Computed values

Q: What does DFT (PBEsol) give for Zr₅Ga₃Ge (P6₃/mcm)?
A: The density ρ is 7.20 g/cm^3 and the density of states at the Fermi level is 0.94 per eV per atom.

Task: estimate the r2SCAN+rVV10 result for rhombohedral lanthanum oxyfluoride.
Answer: density ρ 6.10 g/cm^3, energy above the convex hull of competing phases -54 meV per atom and E_coh 6.86 eV/atom
In experiments on LaOF (CaF2 type, Fm-3m), the density is 6 g/cm³ (X-ray density from lattice constants, X-ray diffraction).

Task: estimate the r2SCAN meta-GGA result for Li₂Mn₄CdP₄ (Pmm2).
Answer: density ρ 3.82 g/cm^3, energy above the convex hull of competing phases 20 meV per atom and E_coh 3.39 eV/atom

Q: What does r2SCAN meta-GGA give for Zr₂B (P6₃/mmc)?
A: The density ρ is 6.29 g/cm^3, the energy above the convex hull of competing phases is 31 meV per atom, the E_coh is 6.36 eV/atom and the density of states at the Fermi level is 0.50 per eV per atom.

Task: estimate the r2SCAN meta-GGA result for Co₄NiCu (P-6).
Answer: density ρ 9.17 g/cm^3, energy above the convex hull of competing phases 87 meV per atom, E_coh 4.50 eV/atom and density of states at the Fermi level 0.65 per eV per atom

Q: What does r2SCAN+U+rVV10 give for LiMnTiBr₆ (C2)?
A: The density ρ is 4.14 g/cm^3 and the energy above the convex hull of competing phases is -3 meV per atom.

Task: estimate the r2SCAN meta-GGA result for Pd₅CdTe₂ (I4/mmm) (NSP calculation).
Answer: density ρ 9.08 g/cm^3, E_coh 3.62 eV/atom and density of states at the Fermi level 0.63 per eV per atom

Q: What does DFT (PBE) give for BeAl2C2 (P63/mmc)?
A: The density ρ is 2.82 g/cm^3, the energy above the convex hull of competing phases is 128 meV per atom, the E_coh is 5.27 eV/atom and the density of states at the Fermi level is 0.04 per eV per atom.

Q: What does r2SCAN+D4 give for Cd(OH)2 (Cm)?
A: The density ρ is 4.93 g/cm^3 and the energy above the convex hull of competing phases is -28 meV per atom.
When it is measured, the density is 4.81 g/cm³ (γ, monoclinic Im, powder, directly measured density, not X-ray).

Q: What does DFT (PBEsol) give for ordered Mg₀.₂₅Zn₀.₇₅O (Cm)?
A: The density ρ is 4.980 g/cm^3, the mean nearest-neighbour distance is 1.969 Å, the length of lattice vector a is 11.80 Å, the lattice constant b is 3.255 Å, the c-axis length is 5.609 Å and the ∠(a, c) of the conventional cell is 118.4 deg.

Task: estimate the DFT (PBE) result for Ca4Cd3Bi (P4/mmm).
Answer: density ρ 5.01 g/cm^3, energy above the convex hull of competing phases 66 meV per atom, E_coh 2.01 eV/atom and density of states at the Fermi level 0.69 per eV per atom

Task: estimate the r2SCAN meta-GGA result for Li₃NiNCl (Pmmm).
Answer: density ρ 2.54 g/cm^3, E_coh 3.49 eV/atom and density of states at the Fermi level 0.205 per eV per atom